MoRu$_{3}$Co$_{2}$ (P$\bar{6}$m2) by PBEsol => volume of the unit cell 76.52 Å³, number of formula units Z 1
NaAgCu$_{2}$O$_{4}$ (P$\bar{1}$) by r2SCAN+U => volume of the unit cell 91.44 Å³, number of formula units Z 1